DFT results

## MgAg₃Ga₇ in P3m1
r²SCAN results
bandwidth of hyperbolic dispersion: 0.00 eV
interband ε2 averaged over 800–2500 nm: 89

## NiPtAl in I4mm
r²SCAN results
bandwidth of hyperbolic dispersion: 0.00 eV
interband ε2 averaged over 800–2500 nm: 35

## YCu₂Zn₅ in Immm
r²SCAN results
bandwidth of hyperbolic dispersion: 0.00 eV
interband ε2 averaged over 800–2500 nm: 44

## La₄As₃Te in Pmmm
r²SCAN+rVV10 results
bandwidth of hyperbolic dispersion: 0.00 eV
interband ε2 averaged over 800–2500 nm: 1.3